DFT results

r2SCAN+rVV10 predicts that ZrS₂(0001) [P-3m1]/Al₅C₃N(0001) [P6₃/mmc] has a separation work of 0.406 J/m^2, a shortest distance across the interface of 2.78 Å and an interface dipole of 0.951 eV.
r2SCAN+rVV10 gives Pca21 Bi2MoO6(120) on R-3 MgPdF6(01-12) a separation work of 0.454 J/m^2, a shortest distance across the interface of 1.94 Å and an interface dipole of -0.851 eV.